Calculations on Ac1 K3 Pr2 S6 in C2/m with r2SCAN+rVV10 yield an electron mass (along b) of 0.53 m_e, an electron mass (at 9° from the normal to the bc plane) of 0.56 m_e and an electron mass (at 9° from c) of 0.71 m_e. Calculations on Cr1 Cs2 O10 P3 in P2_1/c with r2SCAN+U yield an electron mass (along c) of 20 m_e and an electron mass (along b) of 49 m_e. Calculations on Cd1 Hg1 S2 in P-4m2 with r2SCAN+rVV10 yield an electron mass (in the ab plane) of 0.088 m_e and an electron mass (along c) of 0.091 m_e. Calculations on Br12 In4 Ti3 in Cm with r2SCAN+U+rVV10 yield an electron mass (along b) of 4.9 m_e and an electron mass (at 7° from c) of 27 m_e. Calculations on C16H11AgF2N3O2P in P-1 with r2SCAN+rVV10 yield an electron mass (at 2° from [10−1]) of 0.85 m_e and an electron mass (at 22° from a) of 18 m_e. Calculations on Ag1 F4 Pb1 in I4/mcm with r²SCAN yield an electron mass (in the ab plane) of 3.9 m_e and an electron mass (along c) of 2.0 m_e. Calculations on Ag2 Cl4 F2 Tc1 in C2/m with r2SCAN+rVV10 yield an electron mass (at 14° from [101]) of 4.1 m_e and an electron mass (along b) of 10 m_e. With r²SCAN, we obtain for Na3 Pu1 S6 V2 in C2/m an electron mass (at 7° from a) of 10 m_e, an electron mass (along b) of 14 m_e and an electron mass (at 7° from the normal to the ab plane) of 39 m_e. With r2SCAN+rVV10, we obtain for C12H11BrN2O2S in P-1 an electron mass (at 15° from c) of 4.1 m_e, an electron mass (normal to the bc plane) of 16 m_e and an electron mass (at 15° from the normal to the ac plane) of 20 m_e. Calculations on SrCrO(AsO4) in C2/c with r2SCAN+U yield an electron mass (at 3° from the normal to the bc plane) of 1.3 m_e, an electron mass (along b) of 1.8 m_e and an electron mass (at 3° from c) of 4.9 m_e. With r2SCAN+rVV10, we obtain for C8H12N2O6 in P2_1/c an electron mass (at 16° from the normal to the bc plane) of 4.1 m_e, an electron mass (at 16° from c) of 9.9 m_e and an electron mass (along b) of 11 m_e. Calculations on Ba1 O10 Si3 Y2 in P2_1/m with r²SCAN yield an electron mass (at 35° from the normal to the bc plane) of 0.44 m_e, an electron mass (at 35° from c) of 0.51 m_e and an electron mass (along b) of 0.52 m_e. With r²SCAN, we obtain for F8 Th1 Zr1 in P2_1/c an electron mass (along b) of 3.3 m_e. Calculations on Ge2 S6 Sn1 in C2/c with r2SCAN+rVV10 yield an electron mass (at 7° from the normal to the bc plane) of 0.39 m_e, an electron mass (along b) of 0.69 m_e and an electron mass (at 7° from c) of 0.92 m_e. With r²SCAN, we obtain for A-type Y2O3 in P-3m1 an electron mass (in the ab plane) of 0.77 m_e and an electron mass (along c) of 1.1 m_e. Calculations on Br8 Hg1 Tl6 in R-3 with r2SCAN+rVV10 yield an electron mass (in the ab plane) of 0.71 m_e and an electron mass (along c) of 1.2 m_e. Calculations on Co3FeO8 in Cc with r2SCAN+U yield an electron mass (at 13° from the normal to the ab plane) of 3.3 m_e, an electron mass (at 13° from a) of 5.0 m_e and an electron mass (along b) of 9.2 m_e. Calculations on In1 Na4 O8 Rh3 in R-3m with r²SCAN yield an electron mass (in the ab plane) of 0.95 m_e and an electron mass (along c) of 1.1 m_e. Calculations on RbNaPH in P3m1 with r2SCAN+rVV10 yield an electron mass (in the ab plane) of 0.27 m_e and an electron mass (along c) of 0.56 m_e. Calculations on Ag2 Sc1 Se4 Y1 in P2/m with r²SCAN yield an electron mass (along b) of 0.85 m_e, an electron mass (at 3° from the normal to the ab plane) of 1.6 m_e and an electron mass (at 3° from a) of 2.4 m_e. With r2SCAN+rVV10, we obtain for NaSrI2Br in P21/m an electron mass (along b) of 0.36 m_e, an electron mass (at 17° from the normal to the ab plane) of 0.73 m_e and an electron mass (at 17° from a) of 1.2 m_e. Calculations on C18H24CuN2O16S2 in P-1 with r2SCAN+rVV10 yield an electron mass (along [1−10]) of 4.1 m_e. With r2SCAN+rVV10, we obtain for I4 K1 Rb2 Tl1 in P2/m an electron mass (along b) of 0.33 m_e, an electron mass (at 7° from the normal to the ab plane) of 0.66 m_e and an electron mass (at 7° from a) of 1.8 m_e. Calculations on As1 In2 P1 in I-42d with r2SCAN+rVV10 yield an electron mass (in the ab plane) of 0.051 m_e and an electron mass (along c) of 0.050 m_e.